compound  space group  functional  remark  result
Pt5Co  P4/mmm  r²SCAN  doubtful  volume of the unit cell (Z = 1) 88.26 Å³; volume per atom 14.71 Å³
B20 AlPt  P213  optB88-vdW  -  volume of the unit cell (8 atoms) 119.5 Å³; volume per atom 14.94 Å³
MoZrN2  P4/mmm  RPBE  -  volume of the unit cell 45.05 Å³; number of atoms in the cell 4
Pt2NaKRb2C4  Cm  HSE06  -  volume of the unit cell 490.0 Å³; number of formula units Z 2